At the HSE06 level, NaBe₂F₅ in C2 shows a calculated least direct gap of 9.25 eV.
At the PBE level, HfNi₂Be₃ in P6/mmm (non-spin-polarized) shows a bulk modulus of 159 GPa.
At the r²SCAN+rVV10 level, La2BrCl2 in C2/m shows a formation energy of -2.13 eV per atom.
At the PET-MAD-S 1.6+D3(BJ) (machine-learned potential) level, Cs₂GeH₆ in Fm3̄m shows a lowest optical phonon at the zone centre (negative if imaginary) of 68.37 cm⁻¹.
At the VASP (HSE06 on PBE+U geometries) level, the Zn center in AlN shows a level above the valence edge of 0.9162 eV.
At the r2SCAN level, WSb₂O₇ in Pc shows a magnetic moment of 0.00 μB per atom.
At the r2SCAN level, Mg₂NBr in Pmc2₁ (non-spin-polarized) shows a calculated band gap of 2.28 eV.
At the PBEsol level, ZrCo₃B₂ in P6/mmm ([112̄0] axis strained uniaxially by +1%) (remark: without LO-TO splitting) shows a highest zone-center phonon of 678 cm⁻¹.